Computed values

Crystal	Space group	Functional	Largest longitudinal e [C/m²]	Largest longitudinal d [pC/N]	Largest shear d [pC/N]	Size of hydrostatic d [pC/N]	Largest longitudinal g [mV m/N]	Largest thickness coupling k2 [%]
NaNd3GeS7	P63, no. 173	r2SCAN meta-GGA	1.16	23.0	26.7	2.1	116	7.8